Computed values

## ScInTe3 (R3c, #161)
r²SCAN+rVV10 results
conventional cell volume (hexagonal axes): 938.1 Å³
number of atoms in the cell: 30

## Mg4(NO3)(OH)5F2 (P1)
r²SCAN+rVV10 results
conventional cell volume: 225.2 Å³
number of formula units Z: 1
volume per atom: 11.26 Å³

## Mn2Al3Si (Fd-3m)
r2SCAN meta-GGA results
conventional cell volume: 1325 Å³
number of atoms in the cell: 96
volume per atom: 13.80 Å³

## Fe2Co2Al (R-3m, #166)
r2SCAN meta-GGA results
conventional cell volume (hexagonal axes): 173.8 Å³
number of formula units Z: 3